According to DFT-PBEsol, delafossite YCuO₂ (R-3m, No. 166) (remark: doubtful) has a linear CTE α_avg (300 K) of 1.281 ×10⁻⁶ K⁻¹.
According to DFT-PBEsol, Cd₂TeSe (Cm, No. 8) (remark: doubtful) has a linear CTE α_avg (300 K) of 3.419 ×10⁻⁶ K⁻¹.
According to DFT-PBEsol, beta-HgS (remark: doubtful) has a linear CTE α_avg (300 K) of 2.223 ×10⁻⁶ K⁻¹. As measured, it has a linear thermal expansion coefficient of 7.7 10⁻⁶/K (zincblende, 300 K).
At the DFT-PBEsol level, beta-Y2Si2O7 (C2/m) (remark: doubtful) shows a linear CTE α_avg (300 K) of 1.079 ×10⁻⁶ K⁻¹. In experiments on Y2Si2O7 (C2/m), the linear thermal expansion coefficient is 3.88 10⁻⁶/K (β, ceramic, 298 to 1373 K).
At the DFT-PBEsol level, zinc-blende ZnS (F-43m, No. 216) (under 2.5 GPa pressure) (remark: doubtful) shows a linear CTE α_avg (300 K) of 4.899 ×10⁻⁶ K⁻¹. Experimentally, ZnS (F-43m) at ambient pressure has a linear thermal expansion coefficient of 7 10⁻⁶/K (m-ZnS grade).
At the DFT-PBEsol level, delafossite LaCuO₂ (remark: doubtful) shows a linear CTE α_avg (300 K) of 2.279 ×10⁻⁶ K⁻¹.
According to DFT-PBEsol, Sr (Fm-3m, No. 225) (remark: doubtful: differences from other cells or methods may come from unequal k-meshes, smearings or other settings) has a linear CTE α_avg (300 K) of 22.52 ×10⁻⁶ K⁻¹ and a Grüneisen constant γ at 300 K of 1.063. Experiment gives it a linear thermal expansion coefficient of 22.5 10⁻⁶/K (fcc, 293 K) and a Grüneisen parameter of 1.
At the DFT-PBEsol level, alpha-MgH₂ (P4₂/mnm, No. 136) (remark: doubtful) shows a linear CTE α_avg (300 K) of 3.854 ×10⁻⁶ K⁻¹, a linear thermal expansion coefficient perpendicular to the c axis at 300 K of 2.396 ×10⁻⁶ K⁻¹ and a Grüneisen constant γ at 300 K of 0.292.